Calculated properties

r²SCAN+rVV10 run on ordered W0.5Mo0.5Se0.5S1.5 (space group P3m1) finished: B0 = 57 GPa
DFT-PBEsol run on PbSr3S4 (space group P4/mmm) finished: B0 = 55 GPa
DFT-r2SCAN run on BaMg2(BO3)2 (space group P-1) finished: B0 = 70 GPa
r²SCAN+rVV10 run on Sc2SnSe4 (space group C2/m) finished: B0 = 50 GPa
DFT-PBEsol run on Ta2SiGe (space group Amm2) finished: B0 = 189 GPa
HISS run on Cd2Zn3SSe4 (space group R3m) finished: B0 = 63 GPa
DFT-r2SCAN run on CoNb4S8 (space group P63/mmc) finished: B0 = 76 GPa
DFT-r2SCAN run on Zr4AuGa3 (space group Pmm2) finished: B0 = 125 GPa
DFT-r2SCAN run on ZrCu9In2 (space group R-3m) finished: B0 = 135 GPa
PET-OMat-S (machine-learned potential) run on ordered Cd0.5Hg0.5S0.5Se0.5 (space group R3m) finished: B0 = 46 GPa
DFT-r2SCAN run on Ca2AgCuF8 (space group P-1) finished: B0 = 64 GPa
DFT-r2SCAN run on La9ScMg2 (space group P4/mmm) finished: B0 = 28 GPa
DFT-r2SCAN run on Er2CrFe2Ge5 (space group Ibam) finished: B0 = 99 GPa
DFT-r2SCAN run on K2Ti2O5 (potassium dititanate) (space group C2/m) finished: B0 = 69 GPa
PET-OMat-S (machine-learned potential) run on Ca3AsClBr2 (space group P4/mmm) finished: B0 = 35 GPa
DFT-r2SCAN run on Sr2Zr7O16 (space group R-3) finished: B0 = 187 GPa
DFT-PBEsol run on Sc5SeS5 (space group C2/m) finished: B0 = 87 GPa
DFT-r2SCAN run on Ti (titanium) (space group R-3m) finished: B0 = 116 GPa [lab value: Ti (α (hcp), P63/mmc): bulk modulus = 108.4 GPa (293 K)]
DFT-r2SCAN run on La5Y3 (space group Cmmm) finished: B0 = 30 GPa
DFT-r2SCAN run on Tl4MnRu3O14 (space group R-3m) finished: B0 = 172 GPa
PET-OMat-S+D3(BJ) (machine-learned potential) run on CdN4H8Cl2 (space group C2/m) finished: B0 = 24 GPa
DFT-r2SCAN run on GeAs (germanium arsenide) (space group P63/m) finished: B0 = 15 GPa
MACE-MPA-0 (machine-learned potential) run on ErOH (space group F-43m) (remark: doubtful: the cell is unstable against strain in DFT) finished: B0 = 131 GPa
r²SCAN+rVV10 run on ordered SiTe0.5S1.5 (space group C2) finished: B0 = 29 GPa